Calculated properties

We ran r2SCAN on Sc$_3$AsTe$_2$ in C2/m, #12 and found that its DOS at the Fermi level (SOC included) is 0.58 per eV per atom.
When NaTlSn2Se4 in P2/m is calculated with r2SCAN+rVV10, the DOS at the Fermi level (SOC included) is 0.40 per eV per atom.
We ran r2SCAN+U on Ni$_3$SbP$_4$O$_{16}$ in Pm, #6 and found that its DOS at the Fermi level (SOC included) is 0.07 per eV per atom.
When Al$_4$Pt$_4$Y$_3$ in Immm, #71 is calculated with r2SCAN, the DOS at the Fermi level (SOC included) is 0.58 per eV per atom and the cohesion energy calculated with SO coupling is 5.50 eV/atom.
When SnFe$_8$Nb$_3$ in P3m1, #156 is calculated with r2SCAN, the DOS at the Fermi level (SOC included) is 0.84 per eV per atom.
When Au$_{12}$Cu$_3$Mn in P4/mmm, #123 is calculated with r2SCAN, the DOS at the Fermi level (SOC included) is 0.32 per eV per atom.
When ZnAuCu$_4$ in P2$_1$/m, #11 is calculated with r2SCAN, the DOS at the Fermi level (SOC included) is 0.27 per eV per atom.
We ran r2SCAN on IrZr$_3$S in Cmcm, #63 and found that its DOS at the Fermi level (SOC included) is 0.40 per eV per atom and its cohesion energy calculated with SO coupling is 6.41 eV/atom.
We ran r2SCAN+rVV10 on MnTa2Se5 in Cmcm and found that its DOS at the Fermi level (SOC included) is 0.27 per eV per atom.
When HfTi2As2 in P4/mbm is calculated with r2SCAN, the DOS at the Fermi level (SOC included) is 0.44 per eV per atom.
When Ba4Au5Ge3 in Cm is calculated with r2SCAN, the DOS at the Fermi level (SOC included) is 0.32 per eV per atom.
We ran r2SCAN on SnRh$_4$Y$_3$ in R-3m, #166 and found that its DOS at the Fermi level (SOC included) is 0.74 per eV per atom.
When AlAuTi in P6$_3$/mmc, #194 is calculated with r2SCAN, the DOS at the Fermi level (SOC included) is 0.58 per eV per atom.
We ran r2SCAN on FrAu3 in C2/m and found that its DOS at the Fermi level (SOC included) is 0.32 per eV per atom.
When Sb$_4$Se$_3$ in R-3m, #166 is calculated with r2SCAN+rVV10, the DOS at the Fermi level (SOC included) is 0.019 per eV per atom.
When Ir$_4$Rh$_5$Co in P4/mmm, #123 is calculated with r2SCAN, the DOS at the Fermi level (SOC included) is 1.07 per eV per atom and the cohesion energy calculated with SO coupling is 5.66 eV/atom.
When CuBaSb$_3$ in Cmcm, #63 is calculated with r2SCAN+rVV10, the DOS at the Fermi level (SOC included) is 0.41 per eV per atom.
We ran r2SCAN on PtCoMnNb in Pmmm, #47 and found that its DOS at the Fermi level (SOC included) is 0.59 per eV per atom and its cohesion energy calculated with SO coupling is 5.17 eV/atom.
When Ta2Cr3Ge in P63/mmc is calculated with r2SCAN, the DOS at the Fermi level (SOC included) is 0.32 per eV per atom.
We ran r2SCAN on Zn$_4$PtTi$_5$ in P4/mmm, #123 and found that its DOS at the Fermi level (SOC included) is 0.50 per eV per atom and its cohesion energy calculated with SO coupling is 3.79 eV/atom.
We ran r2SCAN on Zn$_8$Au$_2$Cu$_3$ in Cmmm, #65 and found that its DOS at the Fermi level (SOC included) is 0.29 per eV per atom.
We ran r2SCAN on Ba6IrPtAg2 in R3 and found that its DOS at the Fermi level (SOC included) is 0.72 per eV per atom.
We ran r2SCAN on PtRuGd$_2$ in P4/mmm, #123 and found that its DOS at the Fermi level (SOC included) is 0.24 per eV per atom.
We ran r2SCAN+rVV10 on Cu$_3$AsTe$_4$ in Pmn2$_1$, #31 and found that its DOS at the Fermi level (SOC included) is 0.37 per eV per atom.
We ran r2SCAN on SnNiSc$_2$ in P2$_1$/m, #11 and found that its DOS at the Fermi level (SOC included) is 0.35 per eV per atom.